* trigonal KCdScCl₆ (P-31c): r2SCAN+rVV10 electrons per atom (filled shells, K 3p) 6.0, band centre from the valence band top (filled shells, K 3p) -10.93 eV, electrons per atom (filled shells, Cd 4d) 10, band centre from the valence band top (filled shells, Cd 4d) -6.23 eV, electrons per atom (filled shells, Sc 3d) 1.5, electrons per atom (filled shells, Cl 3p) 5.6
* orthorhombic GaVO₄ (Pnc2): DFT (r2SCAN) electrons per atom (filled shells, Ga 4s) 0.5, band centre from the valence band top (filled shells, Ga 4s) -5.89 eV, electrons per atom (filled shells, Ga 4p) 0.7, band centre from the valence band top (filled shells, Ga 4p) -3.95 eV, electrons per atom (filled shells, V 3d) 2.8, band centre from the valence band top (filled shells, V 3d) -3.57 eV
* Gd3CuO6 (P-1): DFT (r2SCAN) electrons per atom (filled shells, O 2p) 4.9, band centre from the valence band top (filled shells, O 2p) -2.07 eV
* monoclinic Pt₃CuSi₅ (C2/c): DFT (r2SCAN) electrons per atom (filled shells, Pt 5d) 8.9, band centre from the Fermi level (filled shells, Pt 5d) -5.01 eV, electrons per atom (filled shells, Cu 3d) 9.7, band centre from the Fermi level (filled shells, Cu 3d) -2.73 eV, electrons per atom (filled shells, Si 3p) 2.7, band centre from the Fermi level (filled shells, Si 3p) -4.54 eV
* rhombohedral U₂PS (R-3m): DFT (r2SCAN) electrons per atom (filled shells, U 6d) 2.5, electrons per atom (filled shells, U 5f) 3.0, band centre from the Fermi level (filled shells, U 5f) -0.81 eV, electrons per atom (filled shells, P 3p) 3.4, band centre from the Fermi level (filled shells, P 3p) -3.11 eV, electrons per atom (filled shells, S 3p) 4.2
* TlAl(SO4)2 (P-3m1): DFT (r2SCAN) electrons per atom (filled shells, S 3p) 1.2, band centre from the valence band top (filled shells, S 3p) -6.49 eV, electrons per atom (filled shells, O 2p) 4.9, band centre from the valence band top (filled shells, O 2p) -3.11 eV
* YMgPt4Ga2 (R-3m): DFT (r2SCAN) electrons per atom (filled shells, Y 4d) 1.9, band centre from the Fermi level (filled shells, Y 4d) -2.59 eV, electrons per atom (filled shells, Pt 5d) 9.1, band centre from the Fermi level (filled shells, Pt 5d) -3.49 eV, electrons per atom (filled shells, Ga 4s) 1.2, band centre from the Fermi level (filled shells, Ga 4s) -7.38 eV
* inverse Heusler Mn2RhGa (F-43m): DFT (r2SCAN) electrons per atom (filled shells, Ga 4p) 2.7, band centre from the Fermi level (filled shells, Ga 4p) -3.66 eV
* Pr2Tl (Pmmn): DFT (r2SCAN) electrons per atom (filled shells, Pr 5d) 2.2, band centre from the Fermi level (filled shells, Pr 5d) -1.17 eV, electrons per atom (filled shells, Tl 6s) 1.3, band centre from the Fermi level (filled shells, Tl 6s) -6.54 eV, electrons per atom (filled shells, Tl 6p) 2.3, band centre from the Fermi level (filled shells, Tl 6p) -1.29 eV
* orthorhombic PtAg₈Au₂ (Immm): DFT (r2SCAN) electrons per atom (filled shells, Pt 5d) 9.4, band centre from the Fermi level (filled shells, Pt 5d) -2.20 eV, electrons per atom (filled shells, Ag 4d) 9.9, band centre from the Fermi level (filled shells, Ag 4d) -4.49 eV, electrons per atom (filled shells, Au 5d) 9.8, band centre from the Fermi level (filled shells, Au 5d) -4.33 eV
* orthorhombic FeGaGe (Fddd): DFT (r2SCAN) electrons per atom (filled shells, Ge 4s) 1.5, band centre from the Fermi level (filled shells, Ge 4s) -8.79 eV, electrons per atom (filled shells, Ge 4p) 2.7, band centre from the Fermi level (filled shells, Ge 4p) -4.26 eV
* orthorhombic BaPr₂Ti₃O₁₀ (Cmcm): DFT (r2SCAN) electrons per atom (filled shells, O 2p) 4.9, band centre from the valence band top (filled shells, O 2p) -2.09 eV